Ruddlesden-Popper rubidium tetrachlorocadmate / DFT-r2SCAN / r²SCAN bandgap excluding SOC 3.88 eV
ThHSI (R3m) / DFT-r2SCAN / r²SCAN bandgap excluding SOC 3.38 eV
Cl6 Ga1 Rh1 (C2) / DFT-r2SCAN / r²SCAN bandgap excluding SOC 2.17 eV
Bi3InTa4O16 (P1) / DFT-r2SCAN / r²SCAN bandgap excluding SOC 3.37 eV
As1 Cl2 Cs5 Se4 (Amm2) / DFT-r2SCAN / r²SCAN bandgap excluding SOC 1.76 eV
NH4Y(C2O4)(SO4)·H2O (P21/c) / DFT-r2SCAN / r²SCAN bandgap excluding SOC 3.92 eV
ordered NbSI0.5Cl0.5 (Imm2) / DFT-r2SCAN / r²SCAN bandgap excluding SOC 0.34 eV
Cu1 In2 Li1 S4 (I-4) / DFT-r2SCAN / r²SCAN bandgap excluding SOC 1.15 eV